DFT results

* tetragonal Be<sub>2</sub>AuInTe<sub>4</sub> (space group I-4): r2SCAN density 6.38 g/cm³, formation energy with respect to competing phases 43 meV per atom, energy of cohesion 3.17 eV atom⁻¹
* cubic Ca$_3$PN (space group Pm$\bar{3}$m): r2SCAN density 2.64 g/cm³, formation energy with respect to competing phases 28 meV per atom, energy of cohesion 4.10 eV atom⁻¹
* tetragonal rubidium tellurate (space group P4$_1$22): r2SCAN density 4.49 g/cm³, formation energy with respect to competing phases -40 meV per atom, energy of cohesion 3.68 eV atom⁻¹
* cubic InPtTi (space group F$\bar{4}$3m): r2SCAN+rVV10 density 9.95 g/cm³, formation energy with respect to competing phases 94 meV per atom, energy of cohesion 5.21 eV atom⁻¹, N(E$_F$) 1.09 per eV per atom
* L10 PdNi (space group P4/mmm): r2SCAN density 10.63 g/cm³, formation energy with respect to competing phases 50 meV per atom, energy of cohesion 4.34 eV atom⁻¹, N(E$_F$) 1.29 per eV per atom
* orthorhombic FeBaNaH$_7$ (space group Pmn2$_1$): PBEsol density 3.35 g/cm³
* monoclinic YH$_2$S$_2$I (space group P2$_1$/m): r2SCAN+D4 density 3.75 g/cm³, formation energy with respect to competing phases -6 meV per atom
* Ba2Ni3N2 (space group Cmce): r2SCAN density 5.90 g/cm³, energy of cohesion 4.44 eV atom⁻¹, N(E$_F$) 0.37 per eV per atom
* orthorhombic CdBa$_2$S$_3$ (space group Pnma): r2SCAN density 4.71 g/cm³, formation energy with respect to competing phases -24 meV per atom, energy of cohesion 4.25 eV atom⁻¹
* tetragonal Mn$_2$Rb$_3$Cl$_7$ (space group I4/mmm): r2SCAN+U+rVV10 density 3.10 g/cm³, formation energy with respect to competing phases -1 meV per atom [lab value: density = 3.06 g/cm³ (Sr3Ti2O7 type, X-ray density)]
* ThZrF8 (space group P-4): r2SCAN density 6.32 g/cm³, energy of cohesion 6.09 eV atom⁻¹
* tetragonal Sn$_2$Ag$_4$RaSb$_2$ (space group I4/mmm): r2SCAN+rVV10 density 8.32 g/cm³, energy of cohesion 3.18 eV atom⁻¹, N(E$_F$) 0.471 per eV per atom
* orthorhombic ZnNiY$_2$Si$_2$ (space group Pmm2): r2SCAN density 5.23 g/cm³, formation energy with respect to competing phases 2 meV per atom, energy of cohesion 4.73 eV atom⁻¹, N(E$_F$) 0.52 per eV per atom
* Na6AgO2Cl (space group P4/mmm): PBEsol density 2.79 g/cm³
* C15 V$_2$Ta: PBEsol density 10.72 g/cm³, N(E$_F$) 1.74 per eV per atom
* Pd5CdAs (space group P4/mmm): r2SCAN density 10.57 g/cm³, formation energy with respect to competing phases -47 meV per atom, energy of cohesion 3.91 eV atom⁻¹, N(E$_F$) 0.29 per eV per atom
* Heusler SnZrNi$_2$: r2SCAN density 8.85 g/cm³, formation energy with respect to competing phases 76 meV per atom, energy of cohesion 5.06 eV atom⁻¹, N(E$_F$) 0.51 per eV per atom [lab value: density = 8.82 g/cm³ (MnCu2Al type (Heusler), X-ray density, X-ray powder diffraction)]
* cadmium metagermanate ilmenite (space group R$\bar{3}$): r2SCAN+rVV10 density 6.90 g/cm³, formation energy with respect to competing phases 1 meV per atom, energy of cohesion 4.49 eV atom⁻¹ [lab value: CdGeO3 (diopside type, C2/c): density = 5.7 g/cm³ (direct density measurement)]
* monoclinic ZnO$_2$C$_2$N$_2$ (space group C2/m): rev-vdW-DF2 density 2.86 g/cm³
* rhombohedral InLaTe$_2$ (space group R$\bar{3}$m): r2SCAN+rVV10 density 5.79 g/cm³, energy of cohesion 4.19 eV atom⁻¹
* BaCaAg (space group Pnma): r2SCAN density 4.25 g/cm³, formation energy with respect to competing phases 31 meV per atom, energy of cohesion 2.51 eV atom⁻¹, N(E$_F$) 0.75 per eV per atom
* orthorhombic SnPbS$_2$ (space group Pmc2$_1$): r2SCAN density 6.21 g/cm³, formation energy with respect to competing phases -1 meV per atom, energy of cohesion 3.57 eV atom⁻¹ [lab value: SnPbS2 (teallite, Pnma): density = 6.36 g/cm³ (measured specific gravity)]
* rhombohedral Fe$_2$Cs$_2$O$_3$F$_2$ (space group R32): r2SCAN density 3.66 g/cm³, formation energy with respect to competing phases 34 meV per atom, energy of cohesion 4.50 eV atom⁻¹
* CoVO3 (space group Pna21): r2SCAN density 5.08 g/cm³, formation energy with respect to competing phases 26 meV per atom
* cubic Au$_2$ZrY (space group Fm$\bar{3}$m): PBEsol density 11.47 g/cm³, N(E$_F$) 1.08 per eV per atom
* hexagonal Pb$_5$Pd$_3$Cs (space group P6/mmm): r2SCAN density 9.12 g/cm³, N(E$_F$) 0.85 per eV per atom
* WMn5B4 (space group P41212): r2SCAN density 8.81 g/cm³, formation energy with respect to competing phases 55 meV per atom, energy of cohesion 5.22 eV atom⁻¹, N(E$_F$) 0.38 per eV per atom
* RbMo3Se3 (space group P63/m): r2SCAN density 5.86 g/cm³, formation energy with respect to competing phases -83 meV per atom, energy of cohesion 4.46 eV atom⁻¹
* cubic MoNaRb$_2$F$_6$ (space group Fm$\bar{3}$m): r2SCAN+U density 4.19 g/cm³ [lab value: density = 4.13 g/cm³ (elpasolite, powder)]
* szomolnokite (FeSO4·H2O) (space group C2/c): r2SCAN density 3.09 g/cm³, formation energy with respect to competing phases 4 meV per atom, energy of cohesion 4.30 eV atom⁻¹ [lab value: density = 3 g/cm³ (monoclinic, 298 K)]
* tetragonal lithium magnesium phosphate (space group I$\bar{4}$): r2SCAN density 2.50 g/cm³, formation energy with respect to competing phases 56 meV per atom, energy of cohesion 5.29 eV atom⁻¹
* orthorhombic Cr$_2$S$_2$Cl (space group Pnma): r2SCAN density 3.46 g/cm³, formation energy with respect to competing phases 102 meV per atom, energy of cohesion 3.87 eV atom⁻¹